hexagonal Al₂O(CN₂)₂ in P6₃/mmc, #194; r2SCAN; unit cell volume: 181.3 Å³; number of formula units Z: 2
ZnBe2MoN4 in I-4; r2SCAN; cell volume: 156.6 Å³; number of atoms in the cell: 16
tetragonal KCu₂As₂ in I4/mmm, #139; SG4; conventional cell volume: 182.4 Å³; number of atoms in the cell: 10
triclinic Hg₃Cd₈WTe₁₂ in P1, #1; r2SCAN+rVV10; conventional cell volume (24 atoms): 823.4 Å³
cubic NaPt₄Bi in F-43m, #216; r2SCAN; unit-cell volume (Z = 4): 440.2 Å³; volume per atom: 18.34 Å³
orthorhombic InAlPAs in Pmm2, #25; LDA; volume of the conventional unit cell: 188.4 Å³; number of formula units Z: 2
cubic spinel zinc indate; HSEsol; volume of the conventional unit cell: 692.2 Å³; number of atoms in the cell: 56
orthorhombic MgZn₂SeTe₂ in Imm2, #44; PBEsol; unit cell volume (12 atoms): 330.3 Å³